Calculated properties

* Pr3Nd2N4 (P-3m1, No. 164): rev-vdW-DF2 (remark: 4f moments left out) total magnetic moment 0.00 μB per formula unit